At the DFT-r2SCAN level, ScCuP2 in Fmm2 shows a plasma energy of 3.42 eV, a r.m.s. Fermi speed of 6.62 ×10⁵ m/s, a λ × ρ0 of 30.9 ×10⁻¹⁶ Ω m², a minimum plasma frequency of 1.69 eV, a maximum plasma frequency of 5.05 eV and a product of bulk resistivity and mean free path (ρ0λ) along the optimal axis of 16.2 ×10⁻¹⁶ Ω m².